PrRh3C (Pm-3m), conduction electrons
functional: r²SCAN + spin-orbit coupling
remark: The undoped crystal's own electrons and holes change the coefficient by 10 μV/K or more up to 10²¹ per cm³ at 300 K, up to 10²¹ at 600 K and up to 10²¹ at 900 K, and the second set's often at heavier doping and lower temperature too. Those values hang on the overlap, and on giving electrons and holes the same relaxation time. r2SCAN can close a real gap. In the DFT code and without spin-orbit coupling, HSE06 gives these bands no gap
absolute Seebeck coefficient S(T = 900 K) at doping level N = 1e+18 cm⁻³: -13 uV/K
absolute Seebeck coefficient S(T = 900 K) at doping level N = 1e+19 cm⁻³: -13 uV/K
absolute Seebeck coefficient S(T = 900 K) at doping level N = 1e+20 cm⁻³: -14 uV/K
absolute Seebeck coefficient S(T = 900 K) at doping level N = 1e+21 cm⁻³: -19 uV/K

Sr8P5F (I-4), conduction electrons
functional: HSE06 + spin-orbit coupling
absolute Seebeck coefficient S(T = 900 K) at doping level N = 1e+18 cm⁻³: -530 uV/K
absolute Seebeck coefficient S(T = 900 K) at doping level N = 1e+19 cm⁻³: -334 uV/K
absolute Seebeck coefficient S(T = 900 K) at doping level N = 1e+20 cm⁻³: -160 uV/K
absolute Seebeck coefficient S(T = 900 K) at doping level N = 1e+21 cm⁻³: -42 uV/K

NbTe4 (P4/mcc), holes
functional: r²SCAN + spin-orbit coupling
remark: The undoped crystal's own electrons and holes change the coefficient by 10 μV/K or more up to 10²¹ per cm³ at 300 K, up to 10²¹ at 600 K and up to 10²¹ at 900 K, and the second set's often at heavier doping and lower temperature too. Those values, of which some even have their sign reversed, hang on the overlap, and on giving electrons and holes the same relaxation time. r2SCAN can close a real gap. HSE06 gives these bands no gap
absolute Seebeck coefficient S(T = 900 K) at doping level N = 1e+18 cm⁻³: -20 uV/K
absolute Seebeck coefficient S(T = 900 K) at doping level N = 1e+19 cm⁻³: -20 uV/K
absolute Seebeck coefficient S(T = 900 K) at doping level N = 1e+20 cm⁻³: -21 uV/K
absolute Seebeck coefficient S(T = 900 K) at doping level N = 1e+21 cm⁻³: -25 uV/K

Pd5ZnSe (P4/mmm), conduction electrons
functional: r²SCAN + spin-orbit coupling
remark: The undoped crystal's own electrons and holes change the coefficient by 10 μV/K or more up to 10²¹ per cm³ at 300 K, up to 10²¹ at 600 K and up to 10²¹ at 900 K, and the second set's often at heavier doping and lower temperature too. Those values, of which some even have their sign reversed, hang on the overlap, and on giving electrons and holes the same relaxation time. r2SCAN can close a real gap. HSE06 gives these bands no gap
absolute Seebeck coefficient S(T = 900 K) at doping level N = 1e+18 cm⁻³: 36 uV/K
absolute Seebeck coefficient S(T = 900 K) at doping level N = 1e+19 cm⁻³: 36 uV/K
absolute Seebeck coefficient S(T = 900 K) at doping level N = 1e+20 cm⁻³: 36 uV/K
absolute Seebeck coefficient S(T = 900 K) at doping level N = 1e+21 cm⁻³: 35 uV/K

SrAg2GeSeS3 (P1), positive charge carriers (holes)
functional: r²SCAN + spin-orbit coupling
remark: The undoped crystal's own electrons and holes change the coefficient by 10 μV/K or more up to 10¹⁸ per cm³ at 900 K, and the second set's often at heavier doping and lower temperature too. Those values hang on the gap, and on giving electrons and holes the same relaxation time. r2SCAN usually makes a gap too narrow. HSE06 gives these bands a gap of 1.25 eV
absolute Seebeck coefficient S(T = 900 K) at doping level N = 1e+18 cm⁻³: 372 uV/K
absolute Seebeck coefficient S(T = 900 K) at doping level N = 1e+19 cm⁻³: 342 uV/K
absolute Seebeck coefficient S(T = 900 K) at doping level N = 1e+20 cm⁻³: 162 uV/K

YAgO2 (P63/mmc), positive charge carriers (holes)
functional: r²SCAN + spin-orbit coupling
absolute Seebeck coefficient S(T = 900 K) at doping level N = 1e+18 cm⁻³: 868 uV/K
absolute Seebeck coefficient S(T = 900 K) at doping level N = 1e+19 cm⁻³: 669 uV/K
absolute Seebeck coefficient S(T = 900 K) at doping level N = 1e+20 cm⁻³: 471 uV/K
absolute Seebeck coefficient S(T = 900 K) at doping level N = 1e+21 cm⁻³: 271 uV/K

Ruddlesden-Popper Ba2PbO4 (I4/mmm), electrons
functional: HSE06 + spin-orbit coupling
absolute Seebeck coefficient S(T = 900 K) at doping level N = 1e+18 cm⁻³: -534 uV/K
absolute Seebeck coefficient S(T = 900 K) at doping level N = 1e+19 cm⁻³: -338 uV/K
absolute Seebeck coefficient S(T = 900 K) at doping level N = 1e+20 cm⁻³: -160 uV/K

Hg5Te4Se (R3m), holes
functional: HSE06 + spin-orbit coupling
absolute Seebeck coefficient S(T = 900 K) at doping level N = 1e+18 cm⁻³: -40 uV/K
absolute Seebeck coefficient S(T = 900 K) at doping level N = 1e+20 cm⁻³: 143 uV/K

half-Heusler ScRhTe, positive charge carriers (holes)
functional: r²SCAN + spin-orbit coupling
remark: The undoped crystal's own electrons and holes change the coefficient by 10 μV/K or more up to 10¹⁹ per cm³ at 900 K, and the second set's often at heavier doping and lower temperature too. Those values hang on the gap, and on giving electrons and holes the same relaxation time. r2SCAN usually makes a gap too narrow. HSE06 gives these bands a gap of 0.91 eV
absolute Seebeck coefficient S(T = 900 K) at doping level N = 1e+18 cm⁻³: 263 uV/K
absolute Seebeck coefficient S(T = 900 K) at doping level N = 1e+19 cm⁻³: 391 uV/K
absolute Seebeck coefficient S(T = 900 K) at doping level N = 1e+20 cm⁻³: 223 uV/K
absolute Seebeck coefficient S(T = 900 K) at doping level N = 1e+21 cm⁻³: 94 uV/K

boron (Pnnm), positive charge carriers (holes)
functional: r²SCAN + spin-orbit coupling
absolute Seebeck coefficient S(T = 900 K) at doping level N = 1e+18 cm⁻³: 734 uV/K
absolute Seebeck coefficient S(T = 900 K) at doping level N = 1e+19 cm⁻³: 536 uV/K
absolute Seebeck coefficient S(T = 900 K) at doping level N = 1e+20 cm⁻³: 341 uV/K
absolute Seebeck coefficient S(T = 900 K) at doping level N = 1e+21 cm⁻³: 170 uV/K

LiMoS2 (P-1), electrons
functional: HSE06 + spin-orbit coupling
absolute Seebeck coefficient S(T = 900 K) at doping level N = 1e+18 cm⁻³: -753 uV/K
absolute Seebeck coefficient S(T = 900 K) at doping level N = 1e+19 cm⁻³: -556 uV/K
absolute Seebeck coefficient S(T = 900 K) at doping level N = 1e+20 cm⁻³: -359 uV/K
absolute Seebeck coefficient S(T = 900 K) at doping level N = 1e+21 cm⁻³: -166 uV/K

Ag2Ga2Se3S (C2), positive charge carriers (holes)
functional: HSE06 + spin-orbit coupling
absolute Seebeck coefficient S(T = 900 K) at doping level N = 1e+18 cm⁻³: 700 uV/K
absolute Seebeck coefficient S(T = 900 K) at doping level N = 1e+19 cm⁻³: 502 uV/K
absolute Seebeck coefficient S(T = 900 K) at doping level N = 1e+20 cm⁻³: 312 uV/K
absolute Seebeck coefficient S(T = 900 K) at doping level N = 1e+21 cm⁻³: 151 uV/K

Rb2Pd3S4 (Fmmm), conduction electrons
functional: HSE06 + spin-orbit coupling
absolute Seebeck coefficient S(T = 900 K) at doping level N = 1e+18 cm⁻³: -743 uV/K
absolute Seebeck coefficient S(T = 900 K) at doping level N = 1e+19 cm⁻³: -544 uV/K
absolute Seebeck coefficient S(T = 900 K) at doping level N = 1e+20 cm⁻³: -347 uV/K
absolute Seebeck coefficient S(T = 900 K) at doping level N = 1e+21 cm⁻³: -150 uV/K

LuIr3B2 (P6/mmm), positive charge carriers (holes)
functional: r²SCAN + spin-orbit coupling
remark: The undoped crystal's own electrons and holes change the coefficient by 10 μV/K or more up to 10²¹ per cm³ at 300 K, up to 10²¹ at 600 K and up to 10²¹ at 900 K, and the second set's often at heavier doping and lower temperature too. Those values, of which some even have their sign reversed, hang on the overlap, and on giving electrons and holes the same relaxation time. r2SCAN can close a real gap
absolute Seebeck coefficient S(T = 900 K) at doping level N = 1e+18 cm⁻³: -29 uV/K
absolute Seebeck coefficient S(T = 900 K) at doping level N = 1e+19 cm⁻³: -29 uV/K
absolute Seebeck coefficient S(T = 900 K) at doping level N = 1e+20 cm⁻³: -29 uV/K
absolute Seebeck coefficient S(T = 900 K) at doping level N = 1e+21 cm⁻³: -29 uV/K

Cu3AuS2 (P1), holes
functional: r²SCAN + spin-orbit coupling
remark: The undoped crystal's own electrons and holes change the coefficient by 10 μV/K or more up to 10¹⁸ per cm³ at 600 K and up to 10¹⁹ at 900 K, and the second set's often at heavier doping and lower temperature too. Those values, of which some even have their sign reversed, hang on the gap, and on giving electrons and holes the same relaxation time. r2SCAN usually makes a gap too narrow. HSE06 gives these bands a gap of 1.12 eV
absolute Seebeck coefficient S(T = 900 K) at doping level N = 1e+18 cm⁻³: -83 uV/K
absolute Seebeck coefficient S(T = 900 K) at doping level N = 1e+19 cm⁻³: 243 uV/K
absolute Seebeck coefficient S(T = 900 K) at doping level N = 1e+20 cm⁻³: 235 uV/K
absolute Seebeck coefficient S(T = 900 K) at doping level N = 1e+21 cm⁻³: 124 uV/K

zinc gallium telluride (P-42m), positive charge carriers (holes)
functional: r²SCAN + spin-orbit coupling
remark: The undoped crystal's own electrons and holes change the coefficient by 10 μV/K or more up to 10¹⁸ per cm³ at 900 K, and the second set's often at heavier doping and lower temperature too. Those values hang on the gap, and on giving electrons and holes the same relaxation time. r2SCAN usually makes a gap too narrow. HSE06 gives these bands a gap of 1.08 eV
absolute Seebeck coefficient S(T = 900 K) at doping level N = 1e+18 cm⁻³: 242 uV/K
absolute Seebeck coefficient S(T = 900 K) at doping level N = 1e+19 cm⁻³: 450 uV/K
absolute Seebeck coefficient S(T = 900 K) at doping level N = 1e+20 cm⁻³: 268 uV/K
absolute Seebeck coefficient S(T = 900 K) at doping level N = 1e+21 cm⁻³: 117 uV/K

SrBiO3 (R-3c), holes
functional: HSE06 + spin-orbit coupling
absolute Seebeck coefficient S(T = 900 K) at doping level N = 1e+18 cm⁻³: 7 uV/K
absolute Seebeck coefficient S(T = 900 K) at doping level N = 1e+19 cm⁻³: 7 uV/K
absolute Seebeck coefficient S(T = 900 K) at doping level N = 1e+20 cm⁻³: 7 uV/K
absolute Seebeck coefficient S(T = 900 K) at doping level N = 1e+21 cm⁻³: 7 uV/K

Li2CdGeO4 (Pmn21), holes
functional: r²SCAN + spin-orbit coupling
absolute Seebeck coefficient S(T = 900 K) at doping level N = 1e+18 cm⁻³: 860 uV/K
absolute Seebeck coefficient S(T = 900 K) at doping level N = 1e+19 cm⁻³: 662 uV/K
absolute Seebeck coefficient S(T = 900 K) at doping level N = 1e+20 cm⁻³: 464 uV/K
absolute Seebeck coefficient S(T = 900 K) at doping level N = 1e+21 cm⁻³: 266 uV/K

SrAg2Se2 (P-3m1), positive charge carriers (holes)
functional: HSE06 + spin-orbit coupling
absolute Seebeck coefficient S(T = 900 K) at doping level N = 1e+18 cm⁻³: 691 uV/K
absolute Seebeck coefficient S(T = 900 K) at doping level N = 1e+19 cm⁻³: 493 uV/K
absolute Seebeck coefficient S(T = 900 K) at doping level N = 1e+20 cm⁻³: 302 uV/K
absolute Seebeck coefficient S(T = 900 K) at doping level N = 1e+21 cm⁻³: 139 uV/K

Sm(OH)2Cl (Pnma), conduction electrons
functional: HSE06
absolute Seebeck coefficient S(T = 900 K) at doping level N = 1e+18 cm⁻³: -637 uV/K
absolute Seebeck coefficient S(T = 900 K) at doping level N = 1e+19 cm⁻³: -440 uV/K
absolute Seebeck coefficient S(T = 900 K) at doping level N = 1e+20 cm⁻³: -248 uV/K
absolute Seebeck coefficient S(T = 900 K) at doping level N = 1e+21 cm⁻³: -94 uV/K

Cu2MgSiTe4 (I-42m), conduction electrons
functional: HSE06 + spin-orbit coupling
absolute Seebeck coefficient S(T = 900 K) at doping level N = 1e+18 cm⁻³: -617 uV/K
absolute Seebeck coefficient S(T = 900 K) at doping level N = 1e+19 cm⁻³: -421 uV/K
absolute Seebeck coefficient S(T = 900 K) at doping level N = 1e+20 cm⁻³: -238 uV/K
absolute Seebeck coefficient S(T = 900 K) at doping level N = 1e+21 cm⁻³: -109 uV/K

NaCu2NbS4 (Ama2), conduction electrons
functional: HSE06 + spin-orbit coupling
absolute Seebeck coefficient S(T = 900 K) at doping level N = 1e+18 cm⁻³: -745 uV/K
absolute Seebeck coefficient S(T = 900 K) at doping level N = 1e+19 cm⁻³: -547 uV/K
absolute Seebeck coefficient S(T = 900 K) at doping level N = 1e+20 cm⁻³: -350 uV/K
absolute Seebeck coefficient S(T = 900 K) at doping level N = 1e+21 cm⁻³: -158 uV/K

AgInTe2 (Pna21), electrons
functional: HSE06 + spin-orbit coupling
absolute Seebeck coefficient S(T = 900 K) at doping level N = 1e+18 cm⁻³: -339 uV/K
absolute Seebeck coefficient S(T = 900 K) at doping level N = 1e+19 cm⁻³: -164 uV/K
absolute Seebeck coefficient S(T = 900 K) at doping level N = 1e+20 cm⁻³: -71 uV/K

Ba2CaPd3O6 (Fmmm), conduction electrons
functional: r²SCAN + spin-orbit coupling
absolute Seebeck coefficient S(T = 900 K) at doping level N = 1e+18 cm⁻³: -810 uV/K
absolute Seebeck coefficient S(T = 900 K) at doping level N = 1e+19 cm⁻³: -615 uV/K
absolute Seebeck coefficient S(T = 900 K) at doping level N = 1e+20 cm⁻³: -416 uV/K
absolute Seebeck coefficient S(T = 900 K) at doping level N = 1e+21 cm⁻³: -216 uV/K

Ba6Te5Se (C2/m), conduction electrons
functional: r²SCAN + spin-orbit coupling
absolute Seebeck coefficient S(T = 900 K) at doping level N = 1e+18 cm⁻³: -630 uV/K
absolute Seebeck coefficient S(T = 900 K) at doping level N = 1e+19 cm⁻³: -432 uV/K
absolute Seebeck coefficient S(T = 900 K) at doping level N = 1e+20 cm⁻³: -239 uV/K
absolute Seebeck coefficient S(T = 900 K) at doping level N = 1e+21 cm⁻³: -83 uV/K

InMo3Se3 (P63/m), conduction electrons
functional: HSE06 + spin-orbit coupling
absolute Seebeck coefficient S(T = 900 K) at doping level N = 1e+18 cm⁻³: -1 uV/K
absolute Seebeck coefficient S(T = 900 K) at doping level N = 1e+19 cm⁻³: -1 uV/K
absolute Seebeck coefficient S(T = 900 K) at doping level N = 1e+20 cm⁻³: -2 uV/K
absolute Seebeck coefficient S(T = 900 K) at doping level N = 1e+21 cm⁻³: -26 uV/K

NaSmSe2 (R-3m), conduction electrons
functional: r²SCAN + spin-orbit coupling
absolute Seebeck coefficient S(T = 900 K) at doping level N = 1e+18 cm⁻³: -670 uV/K
absolute Seebeck coefficient S(T = 900 K) at doping level N = 1e+19 cm⁻³: -472 uV/K
absolute Seebeck coefficient S(T = 900 K) at doping level N = 1e+20 cm⁻³: -277 uV/K
absolute Seebeck coefficient S(T = 900 K) at doping level N = 1e+21 cm⁻³: -112 uV/K

LaYO2Te (I4mm), electrons
functional: HSE06 + spin-orbit coupling
absolute Seebeck coefficient S(T = 900 K) at doping level N = 1e+18 cm⁻³: -755 uV/K
absolute Seebeck coefficient S(T = 900 K) at doping level N = 1e+19 cm⁻³: -557 uV/K
absolute Seebeck coefficient S(T = 900 K) at doping level N = 1e+20 cm⁻³: -358 uV/K
absolute Seebeck coefficient S(T = 900 K) at doping level N = 1e+21 cm⁻³: -155 uV/K

Tb2SnS5 (Pbam), positive charge carriers (holes)
functional: r²SCAN + spin-orbit coupling
remark: The undoped crystal's own electrons and holes change the coefficient by 10 μV/K or more up to 10¹⁹ per cm³ at 600 K and up to 10²⁰ at 900 K, and the second set's often at heavier doping and lower temperature too. Those values, of which some even have their sign reversed, hang on the gap, and on giving electrons and holes the same relaxation time. r2SCAN usually makes a gap too narrow. In the DFT code and without spin-orbit coupling, HSE06 gives these bands a gap of 0.93 eV
absolute Seebeck coefficient S(T = 900 K) at doping level N = 1e+18 cm⁻³: -233 uV/K
absolute Seebeck coefficient S(T = 900 K) at doping level N = 1e+19 cm⁻³: -55 uV/K
absolute Seebeck coefficient S(T = 900 K) at doping level N = 1e+20 cm⁻³: 314 uV/K
absolute Seebeck coefficient S(T = 900 K) at doping level N = 1e+21 cm⁻³: 155 uV/K

Na2SnGe2O6(OH)2 (P-1), holes
functional: r²SCAN + spin-orbit coupling
remark: The holes are so heavy that they may hop rather than move in bands, which the calculation assumes
absolute Seebeck coefficient S(T = 900 K) at doping level N = 1e+18 cm⁻³: 819 uV/K
absolute Seebeck coefficient S(T = 900 K) at doping level N = 1e+19 cm⁻³: 621 uV/K
absolute Seebeck coefficient S(T = 900 K) at doping level N = 1e+20 cm⁻³: 422 uV/K
absolute Seebeck coefficient S(T = 900 K) at doping level N = 1e+21 cm⁻³: 226 uV/K

Zn3Mo2O9 (P21/m), positive charge carriers (holes)
functional: r²SCAN + spin-orbit coupling
absolute Seebeck coefficient S(T = 900 K) at doping level N = 1e+18 cm⁻³: 736 uV/K
absolute Seebeck coefficient S(T = 900 K) at doping level N = 1e+19 cm⁻³: 538 uV/K
absolute Seebeck coefficient S(T = 900 K) at doping level N = 1e+20 cm⁻³: 339 uV/K
absolute Seebeck coefficient S(T = 900 K) at doping level N = 1e+21 cm⁻³: 141 uV/K

zircon dysprosium vanadate, conduction electrons
functional: r²SCAN + spin-orbit coupling
absolute Seebeck coefficient S(T = 900 K) at doping level N = 1e+18 cm⁻³: -661 uV/K
absolute Seebeck coefficient S(T = 900 K) at doping level N = 1e+19 cm⁻³: -463 uV/K
absolute Seebeck coefficient S(T = 900 K) at doping level N = 1e+20 cm⁻³: -269 uV/K
absolute Seebeck coefficient S(T = 900 K) at doping level N = 1e+21 cm⁻³: -103 uV/K